Calculations on ordered Cd0.5Hg0.5Se0.5Te0.5 in I212121 with r2SCAN yield a formation energy of -0.43 eV/atom.

With rev-vdW-DF2, we obtain for Cs3Au7 in P-1 a formation energy of -0.24 eV/atom.

With AM05, we obtain for YRu2P2 in I4/mmm (remark: doubtful: it includes the strain energy of another functional's geometry) a formation energy of -1.11 eV/atom.

With MACE-MPA-0 (machine-learned potential), we obtain for NaInS2 in R-3m a formation energy of -0.88 eV/atom.

With r2SCAN+U, we obtain for heterosite iron phosphate a formation energy of -2.19 eV/atom. When it is measured, the formation enthalpy is -2.165 eV/atom (heterosite).

Calculations on Ti2Fe2RhNiAl2 in P-4m2 with PBEsol yield a formation energy of -0.67 eV/atom.

Calculations on Co12P7 in P-6 with r2SCAN yield a formation energy of -0.40 eV/atom.

With r2SCAN+rVV10, we obtain for Ba6AuP2N in P21/c a formation energy of -0.90 eV/atom.

With RPA@r2SCAN, we obtain for Ta2Si3 in C2/m a formation energy of -0.26 eV/atom.

Calculations on Y2IrAl in P21/m with r2SCAN yield a formation energy of -0.73 eV/atom.

Calculations on Cu2HfP2 in P-3m1 with PET-OMAD-S (machine-learned potential) yield a formation energy of -0.67 eV/atom.

Calculations on Hf2MoSi2 in P4/mbm with HSE06 (remark: doubtful: it includes the strain energy of another functional's geometry) yield a formation energy of -0.86 eV/atom.